Bi4V2O11 (P2/c) by r2SCAN meta-GGA -> unit cell volume 490.6 Å³, number of formula units Z 2
6H-RuBaO3 by r2SCAN meta-GGA -> unit cell volume 396.9 Å³, number of atoms in the cell 30
TiWAl (I4mm) by SevenNet-l3i5 (machine-learned potential) (remark: doubtful: it relaxed to a cell whose proportions differ from the given one's by over 8%) -> unit-cell volume (6 atoms) 94.13 Å³
AlScLa2O6 (P4/mmm) by LAK -> volume of the unit cell 124.3 Å³, number of atoms in the cell 10
PtNiCr6 (Pm-3) by DFT-LDA -> volume of the unit cell (8 atoms) 91.18 Å³, volume per atom 11.40 Å³
ordered InAs0.8Sb0.2 (I-4m2) by r2SCAN meta-GGA -> volume of the unit cell (20 atoms) 595.8 Å³
VNbO4 (Cmcm) by r2SCAN meta-GGA -> cell volume V 310.0 Å³, number of atoms in the cell 24
Ba4Ge2SeS7 (P1) by r2SCAN meta-GGA -> conventional cell volume 398.8 Å³, number of formula units Z 1
Mn3NiLi2O8 (R-3m) by r2SCAN+rVV10 -> unit-cell volume (hexagonal axes) 401.5 Å³, number of formula units Z 3
MgGeBi2 (I-42d) by r2SCAN+rVV10 -> unit cell volume (Z = 4) 542.4 Å³, volume per atom 33.90 Å³
BiIn (P4/nmm) by PBE+D3(BJ) -> volume of the unit cell (4 atoms) 117.9 Å³
YBiP2O8 (I-4m2) by r2SCAN meta-GGA -> unit cell volume (Z = 2) 300.7 Å³
Mn3CeB2 (P6/mmm) by r2SCAN meta-GGA (remark: doubtful) -> cell volume (6 atoms) 74.43 Å³
Al2Ni2LaMg (P-3m1) by DFT (PBEsol) -> cell volume (6 atoms) 108.3 Å³, volume per atom 18.06 Å³
V2MnSi6 (C222) by DFT (PBEsol) -> unit cell volume (Z = 2) 218.3 Å³, volume per atom 12.13 Å³
MoTi3Ge2 (P-3m1) by vdW-DF-cx -> unit cell volume (Z = 1) 91.21 Å³, volume per atom 15.20 Å³